Simulation summary

With r2SCAN meta-GGA, we obtain for thallium(I) metavanadate (Pbcm, #57) a mean vibrational wavenumber of the Tl sublattice of 40 cm^-1, a mean vibrational wavenumber of the V sublattice of 397 cm^-1 and a mean vibrational wavenumber of the O sublattice of 397 cm^-1.
With r2SCAN meta-GGA, we obtain for YFe₂Ge₂ (I4/mmm, #139) a mean vibrational wavenumber of the Y sublattice of 142 cm^-1, a mean vibrational wavenumber of the Fe sublattice of 189 cm^-1 and a mean vibrational wavenumber of the Ge sublattice of 186 cm^-1.
Calculations on Sr4Cu2Fe3O8Se2 (I4/mmm) with r2SCAN meta-GGA yield a ⟨ω_ph⟩ of 249 cm^-1, a θ_D (from mean phonon frequency) of 477 K, a max. phononic bandgap width of 35 cm^-1, a zero-point energy of 46.2 meV/atom and a constant-volume specific heat capacity at 298 K of 0.440 kJ/(kg K).
Calculations on BaMg₃TiN₄ (Cm, #8) with r2SCAN meta-GGA yield a mean vibrational wavenumber of the Ba sublattice of 101 cm^-1, a mean vibrational wavenumber of the Mg sublattice of 324 cm^-1, a mean vibrational wavenumber of the Ti sublattice of 340 cm^-1 and a mean vibrational wavenumber of the N sublattice of 468 cm^-1.